First-principles data

formula, space group, case, method, remark, result
ZrAl7, Fm-3m, -, PBEsol, doubtful, N(E) within ~0.2 eV of EF 0.586 states/eV per atom
ordered CuCd₀.₅Zn₀.₅O₂, I4̄2m, -, PBEsol, -, lowest zone-centre optic mode frequency (negative when imaginary) 100.0 cm^-1
ZnAl₂Se₂S₂, C2, -, HSE06, -, calculated band gap Eg 3.50 eV
VPtS₃Se, P3m1, -, LDA (VWN), -, N(E) within ~0.2 eV of EF 0.355 states/eV per atom; spin polarization near EF 65.44 %; maximum local spin moment 1.058 μ_B
Au₆Zn₂In, C2/m, -, r2SCAN, -, DOS at EF 0.28 per eV per atom
Sn₃PbS₃Se, Cm, -, r2SCAN, -, "Voigt–Reuss–Hill shear modulus 17.77 GPa; Hill-averaged Young's modulus 45.44 GPa; highest Gamma-point phonon wavenumber of the calculated cell 218.0 cm^-1; ν_VRH 0.279; longitudinal sound velocity vl (polycrystalline) 3.159 km s⁻¹; speed of sound (shear waves, polycrystal) 1.750 km s⁻¹"
CoNi₃PbGe, P3m1, -, PBEsol, -, density ρ 10.83 g/cc; mean NN distance 2.394 Å; unit-cell parameter a 4.005 Å; c-axis length 5.683 Å; mean distance d_avg of the 11 nearest atoms from the Pb site 2.764 Å
Sc₃SbTe₂, Cmcm, spin-orbit: if heavy, "the Boltzmann equation for a metal (r²SCAN, scaled by Ziman's formula, with PBEsol's spin-orbit correction)", -, "ρph(77 K) from Ziman's formula (r2SCAN, with any SOC correction) 3.59 uOhm cm"